{"formula": "a-SiO2/largely crystalline HfO2 with a layer of (Ge,Sr)Ox, Ge:Sr = 75:25", "xc": "r²SCAN", "remark": "a learned potential made the glass", "threshold voltage shift ΔVth [V]": -0.500, "increase in total thickness (Δd) [angstrom]": 2.636, "per-cation energy referenced to the corresponding crystalline oxide [eV]": -0.176}